Y2In2AlSn3 in Pmmm, 119Sn Mössbauer spectrum / r²SCAN / ⟨δ⟩ relative to CaSnO3 or SnO2: 2.37 mm/s
PdSn4Se3 in Pm, 119Sn Mössbauer spectrum / r²SCAN+rVV10 / ⟨δ⟩ relative to CaSnO3 or SnO2: 3.05 mm/s